Calculated properties

Compound; Symmetry; Method; Remark; Result
In6GaSb7; R3, #146; DFT (PBEsol); -; unit cell volume (hexagonal axes, 42 atoms) 1415 Å³
AuAg2Pd2; Aea2, #41; PET-OMAD-S (machine-learned potential); -; conventional cell volume (20 atoms) 351.4 Å³
ZrIrAl5; P4/mmm, #123; DFT (r2SCAN); -; unit cell volume (Z = 1) 118.8 Å³
Sc2RuPd; P4/mmm, #123; DFT (PBEsol); -; "cell volume V 66.20 Å³; number of formula units Z 1; volume per atom 16.55 Å³"
tetragonal zircon BVO; I41/amd, #141; DFT (PBEsol); -; "unit cell volume 342.0 Å³; number of formula units Z 4; volume per atom 14.25 Å³"
β-tin Si; I41/amd; PET-OMat-S (machine-learned potential); -; "unit cell volume 61.22 Å³; number of atoms in the cell 4; volume per atom 15.30 Å³"
Co2NiCuAl4; Pmm2; EAM (force field); -; "cell volume V 106.2 Å³; number of atoms in the cell 8"
BaS3O9; P21, #4; DFT (r2SCAN); -; conventional cell volume (26 atoms) 410.5 Å³
NaMn2NS; P4mm, #99; DFT (r2SCAN); -; "unit cell volume 84.85 Å³; number of atoms in the cell 5"
Na2LiSc6Nb3N12; Fmm2, #42; DFT (PBEsol); -; "unit-cell volume (96 atoms) 1063 Å³; volume per atom 11.08 Å³"
Ca4MgSe5; I4/m; DFT (r2SCAN); -; "volume of the conventional unit cell 500.0 Å³; number of formula units Z 2"
LiAuSn; F-43m; DFT (r2SCAN); -; "volume of the conventional unit cell 253.3 Å³; number of formula units Z 4"
MnMoCo6Ga4; I4/mmm, #139; SevenNet-0 (machine-learned potential); -; cell volume V (24 atoms) 292.3 Å³
MgHgZnS3; Imm2, #44; DFT (r2SCAN); -; "cell volume V 271.3 Å³; number of formula units Z 2"
Zr3Co6Si2; Im-3m, #229; DFT (r2SCAN); -; unit cell volume (44 atoms) 597.5 Å³
magnesium selenide (MgSe); R3m, #160; PET-OMAD-S (machine-learned potential); -; "volume of the conventional unit cell (hexagonal axes, 18 atoms) 470.8 Å³; volume per atom 26.15 Å³"
AgZnInTe3; Cm, #8; r2SCAN+rVV10; -; unit-cell volume (Z = 2) 379.9 Å³
antifluorite diberyllium boride; -; DFT (PBEsol); -; "unit cell volume 94.44 Å³; number of formula units Z 4"
NpNi5; P6/mmm, #191; DFT (r2SCAN); -; "unit-cell volume 79.62 Å³; number of atoms in the cell 6"
NaScAs2O7; C2, #5; DFT (r2SCAN); -; "unit-cell volume 287.3 Å³; number of atoms in the cell 22"
Ca2Y2O5; R-3m, #166; r2SCAN+rVV10; -; "unit-cell volume (hexagonal axes) 370.7 Å³; number of formula units Z 3; volume per atom 13.73 Å³"
Sr3Pt; P6322, #182; DFT (PBEsol); -; "conventional cell volume 323.3 Å³; number of formula units Z 2"
CuAl7; Pmmm, #47; DFT (r2SCAN); -; "cell volume (8 atoms) 122.5 Å³; volume per atom 15.31 Å³"
Sn3SiO8; C2/m, #12; DFT (PBEsol); -; "volume of the conventional unit cell 263.3 Å³; number of formula units Z 2; volume per atom 10.97 Å³"
AgCuZnAl; P4mm, #99; SCAN; -; "unit cell volume 55.66 Å³; number of formula units Z 1; volume per atom 13.91 Å³"
Au2CmBr5; I41/amd, #141; r2SCAN+rVV10; -; "unit-cell volume 1213 Å³; number of atoms in the cell 32"
tristrontium tungstate (Sr3WO6); R-3, #148; PET-MAD-S 1.6+D3(BJ) (machine-learned potential); -; cell volume V (hexagonal axes, 60 atoms) 948.6 Å³
Gd2Cu3P4; Ibam, #72; PBE+U; -; cell volume V (Z = 4) 603.7 Å³
ScFeO3; Amm2, #38; HSEsol; not the ground state; cell volume (Z = 2) 125.5 Å³
MgBi2O6; P42/mnm, #136; DFT (r2SCAN); -; "unit cell volume 229.6 Å³; number of atoms in the cell 18"
Hf3NiPdAuAl3; P-6, #174; DFT (r2SCAN); -; "volume of the unit cell 153.1 Å³; number of atoms in the cell 9"
TiPdNiSn; F-43m; DFT (r2SCAN); -; "cell volume V 245.4 Å³; number of atoms in the cell 16"